Simulation summary

Q: What does r2SCAN+rVV10 give for PdSiSe3 (space group C2/m)?
A: The unit cell volume (20 atoms) is 477.6 Å³.

Task: estimate the MS-PBEl result for Ta4SiC (space group P2/m).
Answer: cell volume V (6 atoms) 94.99 Å³ and volume per atom 15.83 Å³

Task: estimate the DFT (LDA) result for Pd2AgSb (space group P4/mmm).
Answer: conventional cell volume (Z = 1) 65.81 Å³

Task: estimate the DFT-PBEsol result for Ti2TaC2N (space group I4mm).
Answer: volume of the unit cell 121.5 Å³ and number of formula units Z 2